First-principles data

Calculations on rhombohedral chromium(III) chloride (R-3) with r2SCAN+rVV10 yield a magnetic moment of 3.0 μB per formula unit.